Calculated properties

* La2GeSi (Amm2): r²SCAN zz component of the Ge electric-field-gradient tensor in its principal axis system -9.23 ×10²¹ V/m², asymmetry parameter η of the Ge EFG tensor 0.61, magnitude of C_Q(Ge) 43.8 MHz, highest ν_NQR(Ge) 7.07 MHz, zz component of the Si electric-field-gradient tensor in its principal axis system -3.80 ×10²¹ V/m², asymmetry parameter η of the Si EFG tensor 0.65
* Y2Pt2Ga (Immm): r²SCAN per-atom electron population of the occupied Ga(4p) states 2.5, band center ε_4p − E_F of occupied Ga states -2.90 eV